Calculated properties

At the r2SCAN+rVV10 level, HgGe2Br4 (space group Cm) shows a theoretical Eg of 1.99 eV.
At the DFT-r2SCAN level, Ag2NiGeSe4 (space group I-4) (without spin polarization) shows a theoretical Eg of 0.00 eV.